DFT results

- WSiC<sub>2</sub> in No. 156: PET-OMat-S (machine-learned potential) unit cell volume 187.0 Å³, number of formula units Z 4
- LaPdTe in No. 187: HSE06 unit cell volume 75.87 Å³, number of atoms in the cell 3